{"compound": "B2 Cr1 Mo1", "space_group": "I-4m2, #119", "method": "r2SCAN", "localised surface plasmon Q factor (−ε1/ε2) for 633 nm light": 0.17, "power reflection coefficient at 633 nm [%]": 60, "ratio of the second-largest to the largest principal plasma energy": 0.95}
{"compound": "Bi2Ti2PoS4", "space_group": "P-6m2", "method": "r2SCAN+D4", "localised surface plasmon Q factor (−ε1/ε2) for 633 nm light": 0.00, "power reflection coefficient at 633 nm [%]": 47, "fraction of incident solar radiation absorbed by a flat surface [%]": 43, "T_vis (daylight, 10 nm thick film) [%]": 37}